DFT results

crystal, symmetry, functional, result
NbAs, P-6m2, r2SCAN, rms Fermi velocity 0.38 ×10⁶ m/s; total DOS at the Fermi level (both spins) 0.18 per eV per atom; dimensionless electron–phonon coupling (EPC) strength λ 0.08; transport electron-phonon coupling constant 0.10; phonon energy at 50% of the integrated transport EPC strength λtr 26 meV; median phonon energy weighted by contribution to the resistivity at 77 K 18 meV
Sc3Si5, Fdd2, r2SCAN, rms Fermi velocity 0.45 ×10⁶ m/s; logarithmic average phonon frequency ω_log 24 meV; α²F(ω)/ω-weighted RMS phonon energy 30 meV; Eliashberg function moment 2∫ω α²F(ω) dω 320 meV²; λ-weighted median phonon energy 25 meV; ħω_max 53 meV
CaPdPb, P-62m, r2SCAN, rms Fermi velocity 0.51 ×10⁶ m/s; logarithmic average phonon frequency ω_log 8.7 meV; α²F(ω)/ω-weighted RMS phonon energy 12 meV; Eliashberg function moment 2∫ω α²F(ω) dω 66 meV²; λ-weighted median phonon energy 8.8 meV; ħω_max 25 meV